GeSSe (space group P3m1, No. 156) | DFT (LDA) | cell volume V (3 atoms) 60.05 Å³ | volume per atom 20.02 Å³
SnIn2SiO6 (space group I4/m, No. 87) | DFT (LDA) | cell volume V 215.6 Å³ | number of formula units Z 2
AlGeO3 (space group P-31m, No. 162) | DFT (LDA) | unit cell volume 112.6 Å³ | number of formula units Z 2 | volume per atom 11.26 Å³
Zr2Ni3Ir (space group R-3m) | PET-OMat-S (machine-learned potential) | unit cell volume (hexagonal axes, 18 atoms) 265.1 Å³ | volume per atom 14.73 Å³
Dy12Mn6Al (space group Im-3, No. 204) | DFT-PBE | cell volume 907.8 Å³ | number of formula units Z 2
SrW2Se6 (space group C2/m, No. 12) | DFT-r2SCAN | volume of the conventional unit cell 490.7 Å³ | number of atoms in the cell 18
Li4Ni5O7 (space group P-3m1, No. 164) | DFT-r2SCAN | unit cell volume (Z = 1) 136.3 Å³
BaZrS3 (space group C2/m) | DFT-HSE06 | unit cell volume (20 atoms) 521.7 Å³
Ba3Pt2Bi2I (space group R-3m, No. 166) | r2SCAN+rVV10 | unit cell volume (hexagonal axes, 24 atoms) 822.7 Å³
Ag2CaSiSSe3 (space group Cm, No. 8) | MACE-MPA-0 (machine-learned potential) | unit cell volume (16 atoms) 415.8 Å³
Ta3N4 (space group Pm-3m, No. 221) | DFT-r2SCAN | volume of the unit cell (7 atoms) 78.12 Å³
CuGe2N3 (space group Cmc21) | DFT-r2SCAN | unit-cell volume 269.0 Å³ | number of formula units Z 4